## GaNb2Ti2C3 (P63/mmc)
r2SCAN results
ΔE_hull: 35 meV/atom
E_coh: 6.77 eV/atom
electronic density of states at the Fermi level N(EF): 0.58 per eV per atom
unrenormalized Sommerfeld coefficient γ0: 10.88 mJ/(mol K²)
D_calc: 6.47 g/cc

## BaSn2O5 (Pbam)
PET-MAD, harmonic, at constant volume, on a structure that the potential relaxed and DFT didn't results
harmonic heat capacity at 298 K by a learned potential: 157.6 J/(mol K)

## RhCo3Ir2 (Pmm2)
PBEsol+DMFT results
γ: 41.604 mJ/(mol K²)

## SrCaZn10 (Pmmm)
r2SCAN results
ΔE_hull: 12 meV/atom
E_coh: 1.80 eV/atom
electronic density of states at the Fermi level N(EF): 0.32 per eV per atom
unrenormalized Sommerfeld coefficient γ0: 9.0 mJ/(mol K²)
D_calc: 6.14 g/cc

## fergusonite gadolinium niobate (GdNbO4)
r2SCAN, quasi-harmonic to first order, at constant pressure, with the electrons' part, if any results
heat capacity at constant pressure at 300 K (r2SCAN): 117.0 J/(mol K)

## Sc4CS (C2/m)
r2SCAN results
ΔE_hull: 65 meV/atom
E_coh: 5.42 eV/atom
electronic density of states at the Fermi level N(EF): 0.59 per eV per atom
unrenormalized Sommerfeld coefficient γ0: 8.28 mJ/(mol K²)
D_calc: 3.17 g/cc

## AlIn3As2P2 (Fmm2)
PBEsol results
softest optical mode frequency at q = 0 (negative if unstable): 61.90 cm^-1
average linear thermal expansion coefficient at 300 K: 4.251 ppm/°C
mode-averaged Grüneisen parameter at T = 300 K: 0.558
heat capacity Cp at 300 K: 182.64 J/(mol K)
entropy at 298.15 K: 263.60 J/(mol K)

## CoCu6O8 (Fm-3m)
r2SCAN+U results
ΔE_hull: 90 meV/atom
electronic density of states at the Fermi level N(EF): 0.23 per eV per atom
unrenormalized Sommerfeld coefficient γ0: 8.1 mJ/(mol K²)
D_calc: 5.13 g/cc

## CuCa3 (Pnma)
r2SCAN results
ΔE_hull: 28 meV/atom
E_coh: 2.57 eV/atom
electronic density of states at the Fermi level N(EF): 0.87 per eV per atom
unrenormalized Sommerfeld coefficient γ0: 8.24 mJ/(mol K²)
D_calc: 2.34 g/cc

## Fe3Pd5 (Cmmm)
r2SCAN results
ΔE_hull: 18 meV/atom
E_coh: 4.45 eV/atom
electronic density of states at the Fermi level N(EF): 0.61 per eV per atom
unrenormalized Sommerfeld coefficient γ0: 11.52 mJ/(mol K²)
D_calc: 10.32 g/cc

## HgCu2SiSe4 (I-42m)
PBEsol results
softest optical mode frequency at q = 0 (negative if unstable): 33.89 cm^-1
average linear thermal expansion coefficient at 300 K: 7.411 ppm/°C
mode-averaged Grüneisen parameter at T = 300 K: 0.876
heat capacity Cp at 300 K: 188.16 J/(mol K)
entropy at 298.15 K: 306.00 J/(mol K)

## Ti3AgTe6 (R-3)
r2SCAN+rVV10 results
ΔE_hull: 38 meV/atom
E_coh: 4.00 eV/atom
electronic density of states at the Fermi level N(EF): 0.48 per eV per atom
unrenormalized Sommerfeld coefficient γ0: 11.3 mJ/(mol K²)
D_calc: 6.36 g/cc
formation energy E_f calculated with spin–orbit coupling (SOC): -0.704 eV/atom

## Lu2Ta3N4 (I4/mmm)
r2SCAN, harmonic results
r²SCAN-calculated S_vib at 298 K: 223.2 J/(mol K)
r2SCAN maximum zone-center phonon frequency without the nonanalytic correction: 661 cm^-1
frequency of the most unstable phonon mode from r2SCAN (negative, or 0 if all modes are stable): 0 cm^-1
lowest optical phonon frequency ω_opt(Γ) in r2SCAN (< 0 if imaginary): 65 cm^-1
phonon DOS centroid (r2SCAN): 300 cm^-1
E_ZPE (r2SCAN): 55.9 meV/atom

## Ba2IrSbN (P4/mmm)
r2SCAN+rVV10 results
ΔE_hull: 70 meV/atom
E_coh: 4.78 eV/atom
electronic density of states at the Fermi level N(EF): 0.30 per eV per atom
unrenormalized Sommerfeld coefficient γ0: 3.55 mJ/(mol K²)
D_calc: 7.34 g/cc
formation energy E_f calculated with spin–orbit coupling (SOC): -0.854 eV/atom

## NiSnB2O6 (R-3)
r2SCAN+U results
vib. entropy (50 K): 4 J/(mol K)
vib. entropy (100 K): 24 J/(mol K)
vib. entropy (200 K): 81 J/(mol K)
vib. entropy (298 K): 134 J/(mol K)
vib. entropy (600 K): 263 J/(mol K)
vib. entropy (1000 K): 376 J/(mol K)

## Zr5C3N2 (R-3m)
r2SCAN, quasi-harmonic to first order, at constant pressure, with the electrons' part, if any results
heat capacity at constant pressure at 300 K (r2SCAN): 195 J/(mol K)

## Ir4ZrMg3 (Im-3m)
r2SCAN results
ΔE_hull: 24 meV/atom
E_coh: 5.51 eV/atom
electronic density of states at the Fermi level N(EF): 0.28 per eV per atom
unrenormalized Sommerfeld coefficient γ0: 5.20 mJ/(mol K²)
D_calc: 12.5 g/cc
formation energy E_f calculated with spin–orbit coupling (SOC): -0.577 eV/atom

## La2PdAs (Cmcm)
r2SCAN+rVV10 results
ΔE_hull: 59 meV/atom
E_coh: 5.26 eV/atom
electronic density of states at the Fermi level N(EF): 0.67 per eV per atom
unrenormalized Sommerfeld coefficient γ0: 6.36 mJ/(mol K²)
D_calc: 6.89 g/cc

## Al3Ru2 (I4/mmm), -4.5% (110) biaxial strain
PBEsol+DMFT results
γ: 2.885 mJ/(mol K²)

## PtPd4Ti5 (P4/mmm)
r2SCAN results
ΔE_hull: 32 meV/atom
E_coh: 5.19 eV/atom
electronic density of states at the Fermi level N(EF): 0.76 per eV per atom
unrenormalized Sommerfeld coefficient γ0: 17.8 mJ/(mol K²)
D_calc: 9.26 g/cc
formation energy E_f calculated with spin–orbit coupling (SOC): -0.633 eV/atom

## CrAsS3 (Pnma)
r2SCAN+rVV10 results
vib. entropy (50 K): 12.0 J/(mol K)
vib. entropy (100 K): 38.5 J/(mol K)
vib. entropy (200 K): 92.5 J/(mol K)
vib. entropy (298 K): 134.0 J/(mol K)
vib. entropy (600 K): 216.0 J/(mol K)
vib. entropy (1000 K): 278.5 J/(mol K)

## copper germanate (CuGeO3) (P21/c)
r2SCAN results
constant-volume heat capacity (Cv, 50 K): 11.0 J/(mol K)
constant-volume heat capacity (Cv, 100 K): 34.5 J/(mol K)
constant-volume heat capacity (Cv, 200 K): 70.5 J/(mol K)
constant-volume heat capacity (Cv, 298 K): 91.5 J/(mol K)
constant-volume heat capacity (Cv, 600 K): 114.0 J/(mol K)
constant-volume heat capacity (Cv, 1000 K): 120.5 J/(mol K)

## Al3CuLa (I4mm)
r2SCAN, harmonic, at constant volume results
harmonic vibrational heat capacity at 298 K calculated with r2SCAN: 114.0 J/(mol K)

## InTe2Se (P21/m)
r2SCAN+rVV10 results
ΔE_hull: 85 meV/atom
E_coh: 2.88 eV/atom
electronic density of states at the Fermi level N(EF): 0.18 per eV per atom
unrenormalized Sommerfeld coefficient γ0: 1.72 mJ/(mol K²)
D_calc: 6.27 g/cc
formation energy E_f calculated with spin–orbit coupling (SOC): -0.285 eV/atom